Simulation summary

Hf3Te2 (space group No. 139), Hf 4f core electrons, reference: hafnium, in space group 194
functional: DFT (r2SCAN)
E_B referred to the Fermi level: 14.24 eV
XPS binding energy shift: 0.04 eV
core-level binding energy shift due to initial-state effects: 0.09 eV
final-state part of the XPS binding energy shift: -0.05 eV

niobium digermanide (NbGe2) (space group No. 180), Nb 3d core electrons, reference: niobium, in space group 229
functional: DFT (r2SCAN)
E_B referred to the Fermi level: 203.23 eV
XPS binding energy shift: 0.93 eV
core-level binding energy shift due to initial-state effects: 1.02 eV
final-state part of the XPS binding energy shift: -0.09 eV

MoAl5 (space group No. 182), Al 2p core electrons, reference: aluminium, in space group 225
functional: DFT (r2SCAN)
E_B referred to the Fermi level: 72.51 eV
XPS binding energy shift: -0.19 eV
core-level binding energy shift due to initial-state effects: -0.43 eV
final-state part of the XPS binding energy shift: 0.25 eV

FeB-type HfSi (space group Pnma), Si 2p3/2 core level
functional: hybrid DFT (HSE06)
E_B referred to the Fermi level: 99.23 eV

orthorhombic ditungsten carbide, C 1s core electrons
functional: hybrid DFT (HSE06)
E_B referred to the Fermi level: 283.48 eV

Sr4V3O10 (space group No. 71), Sr 3d core electrons, reference: strontium, in space group 225
functional: DFT (r2SCAN)
E_B referred to the Fermi level: 132.83 eV
XPS binding energy shift: -1.37 eV
core-level binding energy shift due to initial-state effects: -2.50 eV
final-state part of the XPS binding energy shift: 1.13 eV

Rh2Al5 (space group No. 194), Al 2p core electrons, reference: aluminium, in space group 225
functional: DFT (r2SCAN)
E_B referred to the Fermi level: 72.86 eV
XPS binding energy shift: 0.16 eV
core-level binding energy shift due to initial-state effects: -0.18 eV
final-state part of the XPS binding energy shift: 0.35 eV

CaCu2Al2 (space group No. 139), Ca 2p core electrons, reference: calcium, in space group 225
functional: DFT (r2SCAN)
E_B referred to the Fermi level: 345.09 eV
XPS binding energy shift: -1.11 eV
core-level binding energy shift due to initial-state effects: -1.60 eV
final-state part of the XPS binding energy shift: 0.49 eV